First-principles data

| crystal | symmetry | system | method | result |
|---|---|---|---|---|
| Pd₃C | #182 | - | vdW-DF2 | reflectance at 589 nm 51.47 %; refractive index at 589 nm 2.842; extinction coefficient at 589 nm 2.944; refractive index at 193 nm 1.357; extinction coefficient at 193 nm 1.560 |
| Sr₂UVS₆ | #2 | - | r²SCAN | site moments (U) 1.26 μB; site moments (V) 1.61 μB |
| scheelite-type hafnium orthosilicate | #88 | - | r²SCAN | strongest infrared line 852 cm-1; strongest infrared line's intensity 2390 km/mol; total infrared intensity 5843 km/mol; highest polar longitudinal frequency 1025 cm-1 |
| Li₂AgGa₂ | #166 | (0001) surface plane | r²SCAN | surface energy 0.56 J/m² |